First-principles data

Compound & Symmetry & System & Method & Remark & Result \\
\hline
trigonal BaTaNbS$_{6}$ & #143 & - & r2SCAN+rVV10 & - & ΔE$_{f}$ -1.38 eV/atom \\
hexagonal La2O3 & P-3m1 & F on O's site next to a vacancy of O & PBE0 & - & E$_{bind}$ ((F$_{O}$-V$_{O}$)$^{•••}$ from F$_{O}^{•}$ + V$_{O}^{••}$, energy released on pairing) -0.42 eV; E$_{bind}$ ((F$_{O}$-V$_{O}$)$^{••}$ from F$_{O}^{•}$ + V$_{O}^{•}$, energy released on pairing) -0.28 eV; E$_{bind}$ ((F$_{O}$-V$_{O}$)$^{•}$ from F$_{O}^{•}$ + V$_{O}^{×}$, energy released on pairing) -0.18 eV \\
Imm2 SrSi6N8(010) on Cmc21 Si2N2O(110) & - & - & r2SCAN+rVV10 & - & interface separation energy 2.92 J/m^2; minimum interfacial distance 1.71 angstrom; interface dipole Δ -0.43 eV \\
orthorhombic YPtGe & #62 & - & DFT (r2SCAN) & - & lightness (L*) 71; CIELAB red-green coordinate a* -1; b* value 5; C*$_{ab}$ 5 \\
tetragonal Pt$_{2}$Co$_{3}$NiCu$_{2}$Ru$_{8}$ & #107 & - & DFT (r2SCAN) & doubtful: the cell isn't fully relaxed & cell volume per atom 12.9 Å³/atom \\
Nb2S9 & P-1 & at 600 K & r2SCAN+rVV10 & - & κ$_{ph}$ 1.3 W/m·K; isotopically pure lattice thermal conductivity 1.3 W/m·K; κ$_{L}$ at 100 nm grain size 1.1 W/m·K; phonon thermal diffusivity 0.75 mm²/s; C$_{V}$ per unit volume 1.78 MJ/(m³ K); heat-capacity-weighted phonon–phonon linewidth in per cent of frequency 3.6 \\
La2Ir2Al & Immm & - & DFT (r2SCAN) & - & electric field gradient V$_{zz}$ at La -9.11 ×10²¹ V/m²; EFG asymmetry (La) 0.80; abs(C$_{Q}$) for La 45.4 MHz; highest La NQR frequency 9.06 MHz; electric field gradient V$_{zz}$ at Al 4.03 ×10²¹ V/m²; EFG asymmetry (Al) 0.41 \\
W3MoSe8 & P-6m2 & holes & r2SCAN + spin-orbit coupling & The undoped crystal's own electrons and holes change the coefficient by 10 μV/K or more up to 10¹⁸ per cm³ at 900 K, and the second set's often at heavier doping and lower temperature too. Those values hang on the gap, and on giving electrons and holes the same relaxation time. r2SCAN usually makes a gap too narrow. HSE06 gives these bands a gap of 1.31 eV & 300 K Seebeck coefficient when doped to 1e+18 carriers per cubic centimeter 485 uV/K; 300 K Seebeck coefficient when doped to 1e+19 carriers per cubic centimeter 292 uV/K; 300 K Seebeck coefficient when doped to 1e+20 carriers per cubic centimeter 144 uV/K; 300 K Seebeck coefficient when doped to 1e+21 carriers per cubic centimeter 35 uV/K \\
triclinic YBr$_{2}$Cl & #1 & - & r2SCAN+D3(BJ) & - & mass density 3.527 g/cm^3; mean nearest-neighbour distance 2.718 angstrom; unit-cell edge length a 6.960 angstrom; b-axis length 7.024 angstrom; cell length c 7.470 angstrom; mean bond length between the Y site and its 6 nearest neighbours 2.745 angstrom \\
La2Pt3AgSn4 & P-4m2 & - & DFT (r2SCAN) & - & calculated fundamental gap including spin–orbit effects 0.00 eV \\
monoclinic PtSe$_{4}$ & #14 & - & HSE06 + spin-orbit coupling & - & relaxation-time-normalized conductivity at 300 K (undoped, third-highest principal value) 7.5 ×10¹⁸ per Ω m s; relaxation-time-normalized conductivity at 600 K (undoped, third-highest principal value) 11 ×10¹⁸ per Ω m s; relaxation-time-normalized conductivity at 900 K (undoped, third-highest principal value) 14 ×10¹⁸ per Ω m s \\
KAmSiSe4 & P21 & - & r2SCAN+rVV10 & - & electric field gradient V$_{zz}$ at K 0.91 ×10²¹ V/m²; EFG asymmetry (K) 0.41; abs(C$_{Q}$) for K 1.33 MHz; highest K NQR frequency 0.683 MHz; electric field gradient V$_{zz}$ at Si -0.70 ×10²¹ V/m²; EFG asymmetry (Si) 0.65 \\